Simulation summary

Cr₄Sr₃O₁₂ [No. 229] was studied in DFT-PBEsol, where its volume of the conventional unit cell equals 413.1 Å³ and its number of atoms in the cell equals 38. Within MACE-MPA-0 (machine-learned potential), LiZr₂S₄ [No. 10] is found to have a cell volume V of 145.7 Å³, a number of atoms in the cell of 7 and a volume per atom of 20.82 Å³.